First-principles data

With r²SCAN, we obtain for Sr₂Ca₃Si₇ (P6̄2m) a λ at the reflectance dip of 670 nm and a minimum reflectance of the dip of 34 %. Calculations on RbPdTe (C2/m) with r2SCAN+rVV10 yield a λ at the reflectance dip of 530 nm and a minimum reflectance of the dip of 14 %. Calculations on Y₅Cu₄Au (P4/mmm) with r²SCAN yield a λ at the reflectance dip of 410 nm and a minimum reflectance of the dip of 29 %. With r²SCAN, we obtain for IrO₃ (P6₃22) a λ at the reflectance dip of 520 nm and a minimum reflectance of the dip of 42 %. With r²SCAN, we obtain for Y₅Co₂B₆ (R3̄m) a λ at the reflectance dip of 720 nm and a minimum reflectance of the dip of 44 %. With r²SCAN, we obtain for La₄Pt₃ (R3̄c) a λ at the reflectance dip of 460 nm and a minimum reflectance of the dip of 21 %. With r²SCAN, we obtain for Ba₂InAl₄Ge₃ (P4̄m2) a λ at the reflectance dip of 700 nm and a minimum reflectance of the dip of 55 %. Calculations on ZrCu2Zn (P63/mmc) with r²SCAN yield a λ at the reflectance dip of 720 nm and a minimum reflectance of the dip of 39 %. With r²SCAN, we obtain for SrCaRhP (Amm2) a λ at the reflectance dip of 540 nm and a minimum reflectance of the dip of 42 %. Calculations on Ca₂Pd₂Cd (Immm) with r²SCAN yield a λ at the reflectance dip of 620 nm and a minimum reflectance of the dip of 51 %. Calculations on CsCl-type YbIn with r²SCAN yield a λ at the reflectance dip of 670 nm and a minimum reflectance of the dip of 48 %. With r²SCAN, we obtain for HfZrNb₄ (F4̄3m) a λ at the reflectance dip of 700 nm and a minimum reflectance of the dip of 57 %.